Formula, Space group, Case, Theory, Remark, Result
SiTa₅, "Cmmm, #65", -, r²SCAN, -, resistivity–mean free path product along the worst axis 19.8 ×10⁻¹⁶ Ω m²
RbCrP2O7, P21/c, -, HSE, -, largest magnitude of the magnetisation integrated over one Cr-centred atomic sphere 2.44 Bohr magnetons
Hg₅Se₂Te₃, "Immm, #71", -, GGA-PBEsol, -, V/N 25 Å³ per atom
rocksalt MgS, "Fm-3m, #225", mobile holes (h⁺), r2SCAN+SOC, -, max. power factor/τ (T = 300 K) 23 ×10¹⁰ W/(m K² s); max. power factor/τ (T = 600 K) 64 ×10¹⁰ W/(m K² s); max. power factor/τ (T = 900 K) 100 ×10¹⁰ W/(m K² s)
C₂Hf₃NbSi₂, "P3m1, #156", "(11-20) face, 4.8 Å thick", HSE, doubtful: it includes the strain energy of another functional's geometry, surface energy per unit area 2.4 J/m²
Ba₂N₄TiZr, "P4mm, #99", -, LDA, -, VRH shear modulus G 46.09 GPa; isotropic Young's modulus in the Voigt–Reuss–Hill (VRH) scheme 122.4 GPa; elastic stiffness constant C11 190.1 GPa; elastic stiffness constant C12 131.4 GPa; elastic stiffness constant C13 81.28 GPa
Ca3NiZn3, C2/m, -, r²SCAN, -, free-carrier plasma frequency 3.42 eV; r.m.s. Fermi speed 4.15 ×10⁵ m/s; ρ0λ product 19.6 ×10⁻¹⁶ Ω m²; lowest Drude plasma frequency 2.59 eV; maximum Drude plasma frequency 4.01 eV; ρλ along the most favorable axis 15.4 ×10⁻¹⁶ Ω m²
NbO₄Zr, "C2/m, #12", (010) face, r²SCAN, -, surface ionization potential (IP) 3.8 eV
AsSeTi, "Immm, #71", -, r²SCAN, -, solar absorptance at zero transmittance 48 %; luminous transmittance of a 10 nm thick film 22 %; bandwidth of hyperbolic dispersion 0.00 eV; mean imaginary part of the interband dielectric function from 800 to 2500 nm 21
CsPS₅Ti, "P-1, #2", -, r2SCAN+rVV10, -, avg. Bader vol. (Cs) 35.8 Å3; avg. Bader vol. (Ti) 9.0 Å3; avg. Bader vol. (P) 9.8 Å3; avg. Bader vol. (S) 31.0 Å3
Ag₂GaInTe₄, "I-4, #82", "magnesium-for-gallium substitution, at the allowed chemical potentials that minimize its formation energy", r2SCAN+rVV10 with HSE06 band edges, -, formation energy in the 0 charge state with the Fermi level at the valence band maximum 0.77 eV; formation energy in the -1 charge state with the Fermi level at the valence band maximum 0.81 eV
β-Ga2O3, C2/m, Fe on Ga's site next to Ge on Ga's site, HSE, shallow levels aren't counted, highest charge state in which the defect is stable 2 e; minimum stable defect charge q 0 e